First-principles data

crystal & space group & theory & remark & result \\
\hline
Sr2HfZrO6 & I4/m & DFT-PBE & - & unit cell volume 281.6 Å³; number of formula units Z 2; volume per atom 14.08 Å³ \\
L12 Cu3Al & - & MACE-MPA-0 (machine-learned potential) & - & unit cell volume 49.90 Å³; number of atoms in the cell 4 \\
V4CuTe8 & F-43m & DFT-HSE06 & - & unit cell volume (52 atoms) 1309 Å³ \\
rock salt ScAs & Fm-3m & DFT-PBE & - & unit cell volume 164.9 Å³; number of formula units Z 4 \\
Cs2Ag2TiS4 & C222 & DFT-r2SCAN & - & unit cell volume 509.9 Å³; number of atoms in the cell 18; volume per atom 28.33 Å³ \\
trigonal Se & P3121 & PET-OMat-S+D3(BJ) (machine-learned potential) & doubtful: it relaxed to a cell whose proportions differ from the given one's by over 8% & unit cell volume (3 atoms) 75.90 Å³ \\
CaCdSe2 & R-3m & r2SCAN+rVV10 & - & unit cell volume (hexagonal axes, Z = 3) 290.5 Å³ \\
Ac3AgGeO7 & P63 & DFT-r2SCAN & - & unit cell volume (Z = 2) 381.8 Å³ \\
Nb12SeS3 & Fm-3 & DFT-r2SCAN & - & unit cell volume 1047 Å³; number of formula units Z 4 \\
NaCl-type CaTe & - & DFT-HSE06 & - & unit cell volume 259.9 Å³; number of atoms in the cell 8 \\
Sr5Ta4O15 & P-3m1 & DFT-r2SCAN & - & unit cell volume (24 atoms) 321.9 Å³ \\
Mg3ZnO4 & P4/mmm & MACE-MPA-0 (machine-learned potential) & - & unit cell volume 78.38 Å³; number of formula units Z 1 \\